{"compound": "NpFe", "space_group": "Fd-3m", "method": "DFT-r2SCAN", "E above hull [meV/atom]": 29, "E_coh [eV atom⁻¹]": 4.48, "N(EF) [per eV per atom]": 0.77, "unrenormalized Sommerfeld coefficient γ0 [mJ/(mol K²)]": 3.64, "crystal density [g cm⁻³]": 15.51, "spin-orbit-corrected formation energy per atom [eV atom⁻¹]": 0.027}
{"compound": "Hf2Ta4Ga3C3", "space_group": "C2/c", "method": "DFT-r2SCAN", "E above hull [meV/atom]": 0.0, "E_coh [eV atom⁻¹]": 7.03, "N(EF) [per eV per atom]": 0.26, "unrenormalized Sommerfeld coefficient γ0 [mJ/(mol K²)]": 7.3, "crystal density [g cm⁻³]": 12.47, "spin-orbit-corrected formation energy per atom [eV atom⁻¹]": -0.708}
{"compound": "Ba2RhGa3", "space_group": "P63/mmc", "method": "DFT-r2SCAN", "E above hull [meV/atom]": 90, "E_coh [eV atom⁻¹]": 3.53, "N(EF) [per eV per atom]": 0.61, "unrenormalized Sommerfeld coefficient γ0 [mJ/(mol K²)]": 8.58, "crystal density [g cm⁻³]": 6.62}
{"compound": "tetragonal Sr5Rh2Ag", "space_group": "I4/mcm", "method": "DFT-r2SCAN", "E above hull [meV/atom]": 0.0, "E_coh [eV atom⁻¹]": 3.07, "N(EF) [per eV per atom]": 0.66, "unrenormalized Sommerfeld coefficient γ0 [mJ/(mol K²)]": 12.48, "crystal density [g cm⁻³]": 4.92}
{"compound": "orthorhombic Mg2Ag4Zn", "space_group": "Cmmm", "method": "DFT-r2SCAN", "E above hull [meV/atom]": 97, "E_coh [eV atom⁻¹]": 2.39, "N(EF) [per eV per atom]": 0.30, "unrenormalized Sommerfeld coefficient γ0 [mJ/(mol K²)]": 5.04, "crystal density [g cm⁻³]": 7.00}
{"compound": "Pd3PtGa4", "space_group": "R3", "method": "DFT-r2SCAN", "E above hull [meV/atom]": 0.0, "E_coh [eV atom⁻¹]": 4.34, "N(EF) [per eV per atom]": 0.24, "unrenormalized Sommerfeld coefficient γ0 [mJ/(mol K²)]": 4.56, "crystal density [g cm⁻³]": 11.14, "spin-orbit-corrected formation energy per atom [eV atom⁻¹]": -0.664}
{"compound": "Sc6CuC4", "space_group": "Cmcm", "method": "DFT-r2SCAN", "E above hull [meV/atom]": 109, "E_coh [eV atom⁻¹]": 5.80, "N(EF) [per eV per atom]": 0.28, "unrenormalized Sommerfeld coefficient γ0 [mJ/(mol K²)]": 7.4, "crystal density [g cm⁻³]": 3.84}
{"compound": "orthorhombic Sc2GaAl", "space_group": "Pmma", "method": "DFT-r2SCAN", "E above hull [meV/atom]": 54, "E_coh [eV atom⁻¹]": 4.17, "N(EF) [per eV per atom]": 0.39, "unrenormalized Sommerfeld coefficient γ0 [mJ/(mol K²)]": 3.72, "crystal density [g cm⁻³]": 4.10}
{"compound": "rhombohedral Hf3Mn2Fe7", "space_group": "R-3m", "method": "DFT-r2SCAN", "E above hull [meV/atom]": 91, "E_coh [eV atom⁻¹]": 4.95, "N(EF) [per eV per atom]": 0.68, "unrenormalized Sommerfeld coefficient γ0 [mJ/(mol K²)]": 19.1, "crystal density [g cm⁻³]": 10.13, "spin-orbit-corrected formation energy per atom [eV atom⁻¹]": -0.104}
{"compound": "trigonal EuNi(OH)2Cl2", "space_group": "P3m1", "method": "r2SCAN+U+rVV10", "E above hull [meV/atom]": 183, "N(EF) [per eV per atom]": 0.76, "unrenormalized Sommerfeld coefficient γ0 [mJ/(mol K²)]": 14.40, "crystal density [g cm⁻³]": 4.46}
{"compound": "rhombohedral Sc2Pt2Zn15", "space_group": "R-3m", "method": "DFT-r2SCAN", "E above hull [meV/atom]": 43, "E_coh [eV atom⁻¹]": 2.51, "N(EF) [per eV per atom]": 0.42, "unrenormalized Sommerfeld coefficient γ0 [mJ/(mol K²)]": 18.8, "crystal density [g cm⁻³]": 8.51, "spin-orbit-corrected formation energy per atom [eV atom⁻¹]": -0.322}
{"compound": "orthorhombic SrIn3", "space_group": "Pmmn", "method": "DFT-r2SCAN", "E above hull [meV/atom]": 52, "E_coh [eV atom⁻¹]": 2.68, "N(EF) [per eV per atom]": 0.37, "unrenormalized Sommerfeld coefficient γ0 [mJ/(mol K²)]": 3.48, "crystal density [g cm⁻³]": 6.13}
{"compound": "monoclinic Ca2Cu3Si2", "space_group": "C2/m", "method": "DFT-r2SCAN", "E above hull [meV/atom]": 68, "E_coh [eV atom⁻¹]": 3.91, "N(EF) [per eV per atom]": 0.40, "unrenormalized Sommerfeld coefficient γ0 [mJ/(mol K²)]": 6.58, "crystal density [g cm⁻³]": 4.39}
{"compound": "orthorhombic RhGaGe", "space_group": "Ima2", "method": "DFT-r2SCAN", "E above hull [meV/atom]": 132, "E_coh [eV atom⁻¹]": 4.42, "N(EF) [per eV per atom]": 0.41, "unrenormalized Sommerfeld coefficient γ0 [mJ/(mol K²)]": 2.88, "crystal density [g cm⁻³]": 8.68}
{"compound": "hexagonal Ti6GaSb2", "space_group": "P-62m", "method": "DFT-r2SCAN", "E above hull [meV/atom]": 16, "E_coh [eV atom⁻¹]": 4.54, "N(EF) [per eV per atom]": 0.47, "unrenormalized Sommerfeld coefficient γ0 [mJ/(mol K²)]": 9.90, "crystal density [g cm⁻³]": 6.13, "spin-orbit-corrected formation energy per atom [eV atom⁻¹]": -0.532}
{"compound": "La2MgCu4Ga3", "space_group": "P-4m2", "method": "DFT-r2SCAN", "E above hull [meV/atom]": 58, "E_coh [eV atom⁻¹]": 3.76, "N(EF) [per eV per atom]": 0.66, "unrenormalized Sommerfeld coefficient γ0 [mJ/(mol K²)]": 15.7, "crystal density [g cm⁻³]": 6.73}